Calculated properties

DFT (r2SCAN) run on Au1 Cl3 Rb4 in Pm-3m, no. 221 finished: mean electron effective mass = 0.67 electron masses
DFT (r2SCAN) run on K2CoPt2S4 in C2/m finished: mean electron effective mass = 3.10 electron masses
PBEsol+D3(BJ) run on C6H4BrAsO2 in P1, at 2 GPa finished: mean electron effective mass = 1.42 electron masses
r²SCAN+rVV10 run on C₆H₄ClNO₃ in P2₁/c, no. 14 finished: mean electron effective mass = 2.70 electron masses
DFT-PBEsol run on La2 O6 Pd1 Zn1 in R-3, no. 148 finished: mean electron effective mass = 1.92 electron masses
HLE17 run on Bi2 Mg1 O6 in P-31m, no. 162 finished: mean electron effective mass = 0.23 electron masses
DFT (r2SCAN) run on Na2 S2 Se1 Zr1 in C2/m, no. 12 finished: mean electron effective mass = 1.10 electron masses
DFT (r2SCAN) run on Ga1 In3 N4 in Cm, no. 8 finished: mean electron effective mass = 0.06 electron masses
DFT (r2SCAN) run on Hg2RhF8 in P-1 finished: mean electron effective mass = 19.00 electron masses
DFT (r2SCAN) run on O2 Rb1 Rh1 in R-3m, no. 166 (remark: doubtful: two programs disagree under PBEsol) finished: mean electron effective mass = 1.82 electron masses
r²SCAN+rVV10 run on Ba2 In1 Te5 Ti1 in Cmc2₁, no. 36 finished: mean electron effective mass = 8.80 electron masses
DFT (r2SCAN) run on Ba9 La3 Mg5 Nb7 O36 in Pmm2, no. 25 finished: mean electron effective mass = 1.40 electron masses
r²SCAN+rVV10 run on C5H7NO5S in P21/c finished: mean electron effective mass = 6.90 electron masses
DFT (r2SCAN) run on AuRu2O3F6 in Cm finished: mean electron effective mass = 1.20 electron masses
rSCAN run on Ga1 Ge1 Rb1 in P6₃/mmc, no. 194 finished: mean electron effective mass = 0.26 electron masses
DFT (r2SCAN) run on yttrium oxysulfide in Immm, no. 71 finished: mean electron effective mass = 0.65 electron masses
DFT (r2SCAN) run on Cs2 O12 Pt1 U3 in R-3m, no. 166 finished: mean electron effective mass = 19.00 electron masses
r²SCAN+U run on Cr1 Li1 O14 P4 V1 in P1, no. 1 finished: mean electron effective mass = 4.90 electron masses
LAK run on Al4 Br1 Cl1 I2 Se4 in P1, no. 1 (remark: doubtful) finished: mean electron effective mass = 0.44 electron masses
DFT (r2SCAN) run on Na2Li2TiS4 in I-42m finished: mean electron effective mass = 2.80 electron masses
DFT (r2SCAN) run on Al5N2P3 in Imm2 finished: mean electron effective mass = 0.41 electron masses
DFT (r2SCAN) run on As1 Bi1 Fr4 P4 in Fmm2, no. 42 finished: mean electron effective mass = 0.93 electron masses
DFT (r2SCAN) run on GaPO2S2 in P1 finished: mean electron effective mass = 0.94 electron masses
DFT (r2SCAN) run on Sr3CrN4 in Pnma finished: mean electron effective mass = 1.70 electron masses